Simulation summary

In4ZnSb4S in R3m
functional: PET-OMat-S (machine-learned potential)
unit-cell volume (hexagonal axes, 30 atoms): 1010 Å³

GaLa3C in Pm-3m
functional: DFT-r2SCAN
conventional cell volume (Z = 1): 139.5 Å³

huntite-type Ga3YB4O12
functional: DFT-PBEsol
unit cell volume (hexagonal axes): 581.0 Å³
number of formula units Z: 3

AgNS3 in R3m
functional: DFT-PBEsol
unit cell volume (hexagonal axes): 280.3 Å³
number of atoms in the cell: 15
volume per atom: 18.68 Å³